Calculated properties

ThGdTe4 (Imm2) | r2SCAN+rVV10 | number of electrons in occupied 5s states per Te atom 1.7 | barycentre of the filled part of the Te 5s band referenced to the Fermi energy -11.33 eV | number of electrons in occupied 5p states per Te atom 4.3 | barycentre of the filled part of the Te 5p band referenced to the Fermi energy -2.97 eV
CoAgF6 (P-1) | DFT-r2SCAN | density 4.44 g/cc | energy relative to the most stable decomposition products 0 meV/atom | E_coh per atom 3.25 eV/atom
Ce3Ba2S8 (C2/m) | r2SCAN+rVV10 shifted to the HSE06 gap | computed onset energy in excess of the band gap Eg 0.17 eV | direct absorption edge (α = 10 μm⁻¹) 2.50 eV | α at 589 nm (direct transitions only) 0.00 per μm | theoretical maximum power conversion efficiency of a 0.5 μm thick solar cell from direct absorption 13.5 %
monoclinic neodymium orthophosphate | BLYP (remark: of the electrons alone, at long wavelengths) | optical refractive index 1.85 | optical birefringence 0.0833 [expt.: refractive index = 1.86 (monazite, at 589 nm, greatest principal value, natural mineral)]
Bi2O3 (R-3c) | DD-RSH-CAM | computed Eg 3.77 eV [expt.: Bi2O3 (α, monoclinic, P21/c): band gap = 2.8 eV]
Gd2O2(CO3) (gadolinium oxycarbonate) (Ama2) | DFT-HSE06 | computed minimum vertical gap between the valence and conduction bands 5.96 eV
Ni3Sc5 (P63/mcm) | DFT-r2SCAN | unscreened free-carrier plasma energy ħω_p 2.56 eV | lowest unscreened intraband plasma energy over electric-field directions 2.18 eV | lowest-energy plasmon 12.71 eV | percentage of solar radiation absorbed by an opaque slab 40 % | daylight transmittance of a 10 nm film 22 % | hyperbolic bandwidth 0.00 eV
Sc4As3Se (Cmmm) | DFT-r2SCAN | Sc 3d partial density of states at the Fermi level per eV per Sc atom 0.40 | As 4s partial density of states at the Fermi level per eV per As atom 0.002 | As 4p partial density of states at the Fermi level per eV per As atom 0.056 | Se 4p partial density of states at the Fermi level per eV per Se atom 0.046
In5NiMg8 (I-4) | DFT-r2SCAN | EFG tensor eigenvalue Vzz for Ni -0.35 ×10²¹ V/m² | nickel electric field gradient (EFG) asymmetry parameter 0.00 | unsigned quadrupole coupling constant (QCC) of Ni 1.37 MHz | highest ν_NQR(Ni) 0.687 MHz
2H-CuAlO2 (P63/mmc), Al 2p core level, reference: aluminium, in space group 225 | DFT-r2SCAN | binding energy EB (E_VBM = 0) 73.63 eV | XPS binding energy shift 0.93 eV | core-level shift excluding final-state screening -1.07 eV | final-state part of the XPS binding energy shift 2.00 eV
CoFeTaTi (F-43m), -2% biaxial strain in the (001) plane | DFT-r2SCAN | mean in-plane normal stress in the tension-positive convention -6.749 GPa
AlPd2Ca2 (C2/c) | DFT-r2SCAN | average frequency weighted by the Ca partial VDOS 157 1/cm | average frequency weighted by the Pd partial VDOS 109 1/cm | average frequency weighted by the Al partial VDOS 242 1/cm
Ca3AsN (Pnma) | DFT-r2SCAN | highest polar longitudinal optical phonon frequency 502 1/cm
Ag3La5 (P4/mmm) | DFT-r2SCAN | ωp 3.12 eV | RMS Fermi velocity 3.45 ×10⁵ m/s | λ × ρ0 18.6 ×10⁻¹⁶ Ω m² | minimum plasma frequency 0.77 eV | largest principal plasma frequency 3.79 eV | resistivity × MFP along the best axis 12.7 ×10⁻¹⁶ Ω m²
Ba3Sb2P (P-62m) | AMSET without the carriers' screening of phonons (r2SCAN's bands fitted to HSE06's, with spin-orbit coupling) | n-type carrier mobility at 600 K computed with AMSET 51 cm² V⁻¹ s⁻¹ | n-type PF_max at 600 K calculated with AMSET 17.6 μW/(cm K²) | AMSET-predicted Seebeck coefficient α at 600 K for 10¹⁹ cm⁻³ electron doping -331 μV K⁻¹ | peak n-type ZT at 600 K with an assumed lattice thermal conductivity 0.58 | AMSET electron mobility along the second-best axis at 600 K 3 cm² V⁻¹ s⁻¹ | polar optical phonon scattering rate of electrons in the pure crystal at 600 K 129.6 per ps
CuSc4SeS2 (P2/m) | DFT-PBEsol | density of states N(E) averaged over approximately EF ± 0.2 eV 0.603 states/eV per atom
MgV2O6 (C2/m), -2.4% uniaxial strain along [100] | DFT-r2SCAN (remark: doubtful: a label or description may not fit the structure that was computed) | min. optical phonon freq. at Γ (imag. as negative) 115.0 1/cm | mean high-frequency relative permittivity 3.960
In3GeO6 (Cmc21) | DFT-r2SCAN (remark: may be too low, without LO-TO splitting) | phonon cutoff frequency 700 1/cm
Ca6SO2Cl6 (P-31m) | vdW-DF-cx | heat of formation -2.82 eV/atom
cubic AlP (110) deposited on cubic CuBr (110) | r2SCAN+rVV10 (remark: not checked against measurements) | Ev(AlP) - Ev(CuBr) -0.88 eV | Ec(AlP) - Ec(CuBr) 0.14 eV
C6H24F2N12O10P2 (P1) | r2SCAN+rVV10 | shortest H–O bond length 0.98 Å | shortest H–N bond length 1.01 Å | shortest C–O bond length 1.24 Å | shortest C–N bond length 1.32 Å | shortest P–O bond length 1.49 Å | shortest P–F bond length 1.58 Å
Bi2CaO4 (C2/m), nitrogen substitutional on oxygen, site 4i at 0.18 0 0.32 | r2SCAN with HSE06 band edges | acceptor ionization energy (0/-) 1.30 eV | (0/-) charge transition level below the CBM 1.62 eV
glaserite-type Na3FeP2O8 | r2SCAN+U | single-crystal elastic constant C44 50.4 GPa | single-crystal elastic constant C55 34.0 GPa | single-crystal elastic constant C66 50.1 GPa | single-crystal elastic constant C15 18.4 GPa | single-crystal elastic constant C25 -2.4 GPa | single-crystal elastic constant C35 4.7 GPa
YBaLiCl6 (P-31c) | r2SCAN+rVV10 | unsigned quadrupole coupling constant (QCC) of Ba 9.71 MHz | highest ν_NQR(Ba) 4.85 MHz | EFG tensor eigenvalue Vzz for Y 0.25 ×10²¹ V/m² | yttrium electric field gradient (EFG) asymmetry parameter 0.00 | EFG tensor eigenvalue Vzz for Cl 3.20 ×10²¹ V/m² | chlorine electric field gradient (EFG) asymmetry parameter 0.87